Simulation summary

Ag2PSe3 in P212121, #19, N_Se center, 4a (0.24, 0.2, 0.79), allowed μi giving the lowest defect ΔHf; r2SCAN with HSE06 band edges (remark: further charges may be stable); formation energy with the Fermi level at midgap: 2.21 eV
FeCu5 in C2/m, #12; r²SCAN; main component Vzz of the EFG tensor at Fe: -3.00 ×10²¹ V/m²; ηQ(Fe): 0.03
Ta5Ni in C2/m; r²SCAN; bulk modulus: 207 GPa
BaAgCdGaPo4 in I-4, #82; HSE06+D3; ρ_calc: 7.98 g/cm^3; ΔE vs. competing phases: 59 meV per atom
Y6Si2SbSe3 in C2/m, #12; r2SCAN+rVV10; Y 4d electron count per atom (filled states): 2.0; normalized first moment of the occupied Y 4d projected density of states about EF: -3.03 eV; Si 3p electron count per atom (filled states): 3.3; normalized first moment of the occupied Si 3p projected density of states about EF: -1.72 eV; Sb 5s electron count per atom (filled states): 1.5; normalized first moment of the occupied Sb 5s projected density of states about EF: -9.73 eV
TiHf2VO8 in C222, #21, using the TiHf2NbO8 cell parameters; GGA-PBEsol; DOS within ~0.4 eV of EF: 0.296 states/eV per atom; spin polarization ratio near the Fermi energy: 92.62 %; highest spin moment of any atom: 0.834 Bohr magnetons
AgCd2GaTe4 in I-42m; r2SCAN and r2SCAN+rVV10 (remark: signs depend on the cell's orientation); ionic Pockels tensor component r41^ion: 0.73 pm/V; ionic Pockels tensor component r63^ion: 0.31 pm/V
film of YMg (110) on Bi2Te3 (0001); r2SCAN+rVV10; smallest cross-interface atomic separation: 2.72 Å
K4RhO5 in I4, #79; r2SCAN shifted to the HSE06 gap; refractive index perpendicular to the c axis at 589 nm: 2.74; index of refraction for c-polarized light (589 nm): 2.04
Rh2NbSn in I4/mmm, #139; r²SCAN; abs. cross section per particle volume (small sphere in water, 400–700 nm): 8.4 μm²/μm³; abs. cross section per particle volume (small sphere in water, 700–1350 nm): 4.8 μm²/μm³
SrBi3CuS6 in Pmc21, #26; r²SCAN; Pugh's ductility index (B/G): 1.86; compressional wave velocity: 3.39 km/s; shear wave velocity: 1.89 km/s; mean acoustic wave velocity: 2.11 km/s; Debye temperature: 218 K; κ_min: 0.48 W m-1 K-1
CsRbAl2F8 in R-3; r²SCAN; convex hull distance ΔE_hull: 112 meV per atom; cohesion energy: 4.84 eV/atom; ρ_calc: 3.05 g/cm^3
Sc8IrZn2 in C2/m, #12, 193Ir Mössbauer effect; r²SCAN; δIS (Ir, rel. to Ir metal): 2.45 mm/s
NbPSe in Immm, #71; r²SCAN; 11 component of the elastic stiffness tensor in Voigt notation: 191 GPa; 12 component of the elastic stiffness tensor in Voigt notation: 72.3 GPa; 13 component of the elastic stiffness tensor in Voigt notation: 99.6 GPa; 22 component of the elastic stiffness tensor in Voigt notation: 251 GPa; 23 component of the elastic stiffness tensor in Voigt notation: 85.1 GPa; 33 component of the elastic stiffness tensor in Voigt notation: 261 GPa
α-La2WO6, Zr_La center, site 2a: 0 0.04 0; r2SCAN with HSE06 band edges (remark: further charges may be stable); ZPL for capture of a valence-band hole (initial charge state 0): 3.43 eV; relaxation energy for hole capture in charge state 0: 0.96 eV; average phonon energy ⟨ħω⟩ for hole trapping at a defect of charge 0: 72 meV; lower limit of the Huang-Rhys parameter for hole capture at q = 0: 13.3; classical hole capture barrier (q = 0): 1.59 eV; vertical emission energy for radiative hole capture by the 0 state: 2.47 eV
monoclinic LaTaO4, (001) facet, O-terminated, with La beneath; r²SCAN; computed band gap energy at the crystal face: 3.98 eV